Computed values

| crystal | symmetry | expt. | functional | calculated minimum direct band gap [eV] |
|---|---|---|---|---|
| As2O3 | Fd-3m | As2O3 (monoclinic, P21/c): band gap = 4.0 eV | GGA-PBE | 4.10 |
| rhombohedral Hg₃BO₃ | R3̄ | - | HSE | 2.82 |